| crystal | symmetry | functional | remark | result |
|---|---|---|---|---|
| RbCuHfS₃ | Cmcm | r2SCAN | - | total spin moment 0.00 μB per formula unit |
| ZrIrPtNi | Pmmm | r2SCAN | another spin order may be lower | magnetic moment 0.63 μB per formula unit |
| MnPtAuZn | P4mm | r2SCAN | - | magnetic moment 0.00 μB/formula unit |
| KNb4Sb5O18 | Cm | r2SCAN+rVV10 | - | net moment 0.00 μB/formula unit |
| Mg3NiO4 | Pm-3m | LDA | not the ground state; doubtful | total magnetic moment 0.17 μB/formula unit |
| Sr₄Ni₂O₇ | P2₁/c | r2SCAN+U | the magnetic order is undecided | magnetic moment 2.00 μB per formula unit |
| EuGdLuO₄ | Cmc2₁ | r2SCAN | - | net magnetic moment 0.00 μB per formula unit |
| manganite (HMnO₂) | - | MS2 | - | magnetic moment 0.00 μB/formula unit |